Fr3CsAt4 (space group Im-3m) | SCAN+rVV10 | unit cell volume (Z = 2): 827.5 Å³ | volume per atom: 51.72 Å³
Mo4TcO14 (space group P3m1) | r²SCAN+U | conventional cell volume (19 atoms): 311.6 Å³
KO3Br (space group R3m) | SevenNet-0 (machine-learned potential) | unit cell volume (hexagonal axes, 15 atoms): 277.7 Å³ | volume per atom: 18.51 Å³
Pt₅Au₃ (space group R-3m) | GGA-PBEsol | unit cell volume (hexagonal axes, 24 atoms): 376.3 Å³
CsH2P (space group Amm2) | r²SCAN | unit-cell volume: 180.1 Å³ | number of atoms in the cell: 8
ordered W₀.₅Mo₀.₅SSe (space group Pm) | PBE+D3(BJ) | volume of the conventional unit cell: 222.6 Å³ | number of atoms in the cell: 12 | volume per atom: 18.55 Å³
Ti4Ni4Si7 (space group I4/mmm) | r²SCAN | unit cell volume: 767.4 Å³ | number of formula units Z: 4 | volume per atom: 12.79 Å³
Ag₂₄ReP₂₃S₂₄ (space group Cm) | r²SCAN | cell volume: 3011 Å³ | number of formula units Z: 2
Pb2NiF6 (space group P-3m1) | r²SCAN+U+rVV10 | cell volume: 116.3 Å³ | number of atoms in the cell: 9
NiAs-type AlP (space group P6₃/mmc) | GGA-PBEsol | unit cell volume: 63.79 Å³ | number of formula units Z: 2
cubic Laves phase Be₂Cu | r²SCAN | unit cell volume (24 atoms): 211.9 Å³
WPI (space group P-6m2) | PBE+D3(BJ) | unit cell volume: 118.1 Å³ | number of atoms in the cell: 6
chalcopyrite CuInTe₂ | rev-vdW-DF2 | unit cell volume: 490.6 Å³ | number of atoms in the cell: 16
Li₂Sr₄(O₂)₅ (space group C2/m) | r²SCANh | unit-cell volume (Z = 2): 405.1 Å³
CaLaPt₂ (space group Amm2) | r²SCAN | unit cell volume (8 atoms): 192.2 Å³
antiperovskite Mn₃RhN | r²SCAN | cell volume (5 atoms): 60.55 Å³
VCoSb (space group F-43m) | GGA-PBE | unit cell volume: 197.5 Å³ | number of formula units Z: 4 | volume per atom: 16.46 Å³
fluorite-type PtIn₂ | r²SCAN | cell volume V (Z = 4): 262.4 Å³
BeZn4S4Te (space group R3m) | GGA-PBEsol | unit cell volume (hexagonal axes): 594.1 Å³ | number of formula units Z: 3
BeZn₃S₃Se (space group R3m) | GGA-PBEsol | conventional cell volume (hexagonal axes, 24 atoms): 449.8 Å³ | volume per atom: 18.74 Å³
CdZnTe₂ (space group I-42d) | r²SCAN | unit cell volume: 507.2 Å³ | number of formula units Z: 4
Zr₉C (space group R3m) | r²SCAN | unit cell volume (hexagonal axes, Z = 24): 5225 Å³
ZrTiC₂ (space group P4/mmm) | SevenNet-l3i5 (machine-learned potential) | unit cell volume: 47.17 Å³ | number of formula units Z: 1
CdZnOS (space group P4/nmm) | GGA-PBEsol | unit cell volume (Z = 2): 130.3 Å³
MgZr₂Au₃ (space group P4/mmm) | GGA-PBEsol | unit-cell volume: 110.4 Å³ | number of atoms in the cell: 6 | volume per atom: 18.41 Å³
AlGaSSe2 (space group Imm2) | r²SCAN | unit cell volume (20 atoms): 549.3 Å³ | volume per atom: 27.46 Å³
SrBiO₃ (space group C2/m) | PET-OMat-S (machine-learned potential) | cell volume: 324.0 Å³ | number of formula units Z: 4
GaInN2 (space group P3m1) | PET-OMat-S (machine-learned potential) | unit cell volume: 111.2 Å³ | number of formula units Z: 2
NbPSe (space group Immm) | HSE | unit cell volume (12 atoms): 206.4 Å³
CS₂ (space group Pbcn) | rVV10 | unit cell volume: 304.0 Å³ | number of formula units Z: 4
Li₆PdBr₈ (space group Pmmm) | r²SCAN | volume of the unit cell (15 atoms): 345.6 Å³
Al₂Cu (space group Immm) | MACE-MPA-0 (machine-learned potential) | unit-cell volume: 87.46 Å³ | number of atoms in the cell: 6